1. magnesium nickel manganese oxide (Mg₃Ni₃MnO₈) (space group C2/m, monoclinic), (010) facet: r2SCAN+U surface energy 1.16 J/m²